Simulation summary

- W3Te4 [P63/m]: DFT-r2SCAN unit-cell volume 342.8 Å³, number of formula units Z 2
- HfTa(AsO4)3 [R3c]: DFT-r2SCAN cell volume (hexagonal axes) 1680 Å³, number of atoms in the cell 102